According to r²SCAN+U, the (1 1 0) surface of BaFeF4 [Cmc21] (terminated by F over Ba, from the bulk band edges) has a surface ionization potential of 3.73 eV.
According to r²SCAN+rVV10, the (2 0 -1) surface of CdZnTeSe [Cc] (terminated by CdSe over ZnTe, from the bulk band edges) has a surface ionization potential of 5.63 eV.